Task: estimate the r²SCAN+rVV10 result for ZrAl8C7 (R-3m).
Answer: conventional cell volume (hexagonal axes) 557.8 Å³ and number of atoms in the cell 48

Task: estimate the PBEsol result for InLi3S2 (Cmme).
Answer: volume of the unit cell 604.2 Å³ and number of atoms in the cell 24

Q: What does r2SCAN give for ordered Mg0.5Zn0.5O (P-4m2)?
A: The conventional cell volume is 47.21 Å³ and the number of atoms in the cell is 4.

Q: What does PBEsol give for Au2CuZn (P4/mmm)?
A: The cell volume V (4 atoms) is 58.87 Å³ and the volume per atom is 14.72 Å³.